{"formula": "Sc2MgAl", "sg": "P4/mmm", "xc": "DFT-r2SCAN", "convex hull distance ΔE_hull [meV per atom]": 37, "E_coh per atom [eV atom⁻¹]": 3.60, "Fermi-level density of states [per eV per atom]": 0.50, "bare electronic specific heat coefficient γ [mJ/(mol K²)]": 4.76, "density [g/cc]": 2.75}